Computed values

With LDA, we obtain for RuCoPt2Si8 [P2/m] a cell volume of 173.7 Å³, a number of atoms in the cell of 12 and a volume per atom of 14.47 Å³.
With PET-OMAD-S (machine-learned potential), we obtain for CsKAgBiI2Br4 [I-4m2] a conventional cell volume of 742.3 Å³, a number of atoms in the cell of 20 and a volume per atom of 37.11 Å³.
With CHGNet 0.3.0 (machine-learned potential), we obtain for B2 TiCo [Pm-3m] a cell volume (2 atoms) of 26.51 Å³.
With PBEsol, we obtain for TiB (titanium monoboride) [Pnma] a unit cell volume of 83.18 Å³, a number of formula units Z of 4 and a volume per atom of 10.40 Å³.